{"formula": "TiSi(001)/LaCuO2(01-12) interface", "xc": "r2SCAN+rVV10", "remark": "this method failed a lab check: work of separation", "work of separation [J/m²]": 1.99}